DFT results

NaTlIn2Cl4 in P2/m, no. 10 was studied in SevenNet-0 (machine-learned potential), where its cell volume equals 247.0 Å³, its number of atoms in the cell equals 8 and its volume per atom equals 30.88 Å³.
Within DFT (PBEsol), Al3GaSb2As2 in Cmm2 is found to have a cell volume V (16 atoms) of 414.4 Å³.
Within r2SCAN meta-GGA, Ca3Cu3Ga6SnSi2 in C2, no. 5 is found to have a cell volume V (Z = 2) of 558.9 Å³.
Au7Al in P-1, no. 2 was studied in DFT (PBEsol), where its unit-cell volume equals 134.3 Å³, its number of atoms in the cell equals 8 and its volume per atom equals 16.79 Å³.
Hf6ReW2Pt3 in Cmmm, no. 65 was studied in HSEsol, where its volume of the unit cell (24 atoms) equals 422.1 Å³.
RbPbBiFe2S6 in C2/m, no. 12 was studied in r2SCAN meta-GGA, where its cell volume (Z = 4) equals 1059 Å³.
zircon-type hafnium silicate was studied in MACE-MPA-0 (machine-learned potential), where its conventional cell volume (24 atoms) equals 264.1 Å³.
Within r2SCAN meta-GGA, Zr2Ni in C2/m, no. 12 is found to have a unit cell volume of 225.5 Å³, a number of atoms in the cell of 12 and a volume per atom of 18.79 Å³.
Within r2SCAN+U, Y2MnFeO6 in P2_1/m, no. 11 is found to have a cell volume (20 atoms) of 226.2 Å³ and a volume per atom of 11.31 Å³.
Ca3Ag3Zn2 in Cmcm, no. 63 was studied in r2SCAN meta-GGA, where its volume of the unit cell (32 atoms) equals 744.0 Å³ and its volume per atom equals 23.25 Å³.
Within PBE0, Al2HfO5 in Cmcm, no. 63 is found to have a conventional cell volume (32 atoms) of 353.6 Å³.
tin disulfide in P6_3/mmc, no. 194 was studied in r2SCAN+rVV10, where its volume of the unit cell equals 154.8 Å³, its number of atoms in the cell equals 6 and its volume per atom equals 25.80 Å³.
Within r2SCAN meta-GGA, RaAg2Au4 in P4_2/mnm, no. 136 is found to have a unit cell volume (14 atoms) of 310.0 Å³ and a volume per atom of 22.14 Å³.
Within PET-OMat-S (machine-learned potential), HgZn3S3Te in P3m1 is found to have a unit cell volume of 192.9 Å³, a number of formula units Z of 1 and a volume per atom of 24.11 Å³.
Within MACE-MPA-0 (machine-learned potential), yttrium niobate in P2/c, no. 13 is found to have a conventional cell volume (12 atoms) of 152.8 Å³ and a volume per atom of 12.73 Å³.
CdHgZn2Se4 in P-42m, no. 111 was studied in Stillinger-Weber (force field), where its conventional cell volume equals 201.7 Å³, its number of formula units Z equals 1 and its volume per atom equals 25.22 Å³.